First-principles data

We ran r2SCAN on SnZn2Na4Ge (space group Amm2) and found that its ρ × λ (worst axis) is 494 ×10⁻¹⁶ Ω m². We ran r2SCAN on Y2TiPt2In3 (space group Amm2) and found that its ρ × λ (worst axis) is 33.0 ×10⁻¹⁶ Ω m². We ran r2SCAN on SnPt4Ca2Si3 (space group P-4m2) and found that its ρ × λ (worst axis) is 76.6 ×10⁻¹⁶ Ω m². We ran r2SCAN on SrLa2Mg (space group P4mm) and found that its ρ × λ (worst axis) is 23.2 ×10⁻¹⁶ Ω m² and its charge-current spin polarization Pj is -26 %. We ran r2SCAN on ZrCaAs2 (space group R-3m) and found that its ρ × λ (worst axis) is 85.4 ×10⁻¹⁶ Ω m². When La5Si3O (space group P63/mcm) is calculated with r2SCAN, the ρ × λ (worst axis) is 47.7 ×10⁻¹⁶ Ω m². We ran r2SCAN on In2Ag2PdNiZr2 (space group P-4m2) and found that its ρ × λ (worst axis) is 20.7 ×10⁻¹⁶ Ω m². When CuNiTi2 (space group Pmm2) is calculated with r2SCAN, the ρ × λ (worst axis) is 49.3 ×10⁻¹⁶ Ω m². When Rh4Mg3Ge (space group I4/mmm) is calculated with r2SCAN, the ρ × λ (worst axis) is 14.5 ×10⁻¹⁶ Ω m². We ran r2SCAN on Sn2NiY8 (space group C2/m) and found that its ρ × λ (worst axis) is 53.3 ×10⁻¹⁶ Ω m². When GaCu2La2 (space group Immm) is calculated with r2SCAN, the ρ × λ (worst axis) is 15.9 ×10⁻¹⁶ Ω m². When HfMgSb (space group P4/nmm) is calculated with r2SCAN, the ρ × λ (worst axis) is 221 ×10⁻¹⁶ Ω m². We ran r2SCAN on Au8Zn2Ge (space group Cm) and found that its ρ × λ (worst axis) is 20.2 ×10⁻¹⁶ Ω m². When Pt4Pd2Y2B (space group I4/mmm) is calculated with r2SCAN, the ρ × λ (worst axis) is 20.7 ×10⁻¹⁶ Ω m². We ran r2SCAN on InRh2SrSi (space group P4/nmm) and found that its ρ × λ (worst axis) is 21.8 ×10⁻¹⁶ Ω m². We ran r²SCAN+rVV10 on La5As4Te (space group C2/m) and found that its ρ × λ (worst axis) is 47.2 ×10⁻¹⁶ Ω m². We ran r2SCAN on AuY4Se3 (space group Cmmm) and found that its ρ × λ (worst axis) is 27.9 ×10⁻¹⁶ Ω m². We ran r2SCAN on Mn2Rh9Ir (space group P4/mmm) and found that its ρ × λ (worst axis) is 14.7 ×10⁻¹⁶ Ω m². We ran r²SCAN+rVV10 on In3Te (space group P4/mmm) and found that its ρ × λ (worst axis) is 39.0 ×10⁻¹⁶ Ω m². When InPtGe (space group P4/nmm) is calculated with r2SCAN, the ρ × λ (worst axis) is 15.6 ×10⁻¹⁶ Ω m². When SrPdSnSb (space group Cmcm) is calculated with r²SCAN+rVV10, the ρ × λ (worst axis) is 34.8 ×10⁻¹⁶ Ω m². We ran r2SCAN on AgSc6S4 (space group Cmcm) and found that its ρ × λ (worst axis) is 35.9 ×10⁻¹⁶ Ω m². We ran r2SCAN on MoTa3Ca3N8 (space group R-3m) and found that its ρ × λ (worst axis) is 64.2 ×10⁻¹⁶ Ω m². We ran r2SCAN on SnAl2Ba3Ge (space group Imm2) and found that its ρ × λ (worst axis) is 438 ×10⁻¹⁶ Ω m². When SnAl2MgBa (space group Imm2) is calculated with r2SCAN, the ρ × λ (worst axis) is 58.9 ×10⁻¹⁶ Ω m². When MgZr4Co5 (space group P4/mmm) is calculated with r2SCAN, the ρ × λ (worst axis) is 46.9 ×10⁻¹⁶ Ω m² and the charge-current spin polarization Pj is 34 %. We ran r2SCAN on SnFe2MnN (space group P4/mmm) and found that its ρ × λ (worst axis) is 19.1 ×10⁻¹⁶ Ω m² and its charge-current spin polarization Pj is 20 %. When NiCu (space group P4/nmm) is calculated with r2SCAN, the ρ × λ (worst axis) is 9.13 ×10⁻¹⁶ Ω m² and the charge-current spin polarization Pj is 54 %. When LiLuSn (space group P63mc) is calculated with r2SCAN, the ρ × λ (worst axis) is 60.6 ×10⁻¹⁶ Ω m². When SrMg10Pd2 (space group Fmmm) is calculated with r2SCAN, the ρ × λ (worst axis) is 18.0 ×10⁻¹⁶ Ω m². We ran r2SCAN on Au2Ca3Ba (space group C2/m) and found that its ρ × λ (worst axis) is 33.3 ×10⁻¹⁶ Ω m². When Pb3In5 (space group P4/mmm) is calculated with r2SCAN, the ρ × λ (worst axis) is 11.4 ×10⁻¹⁶ Ω m².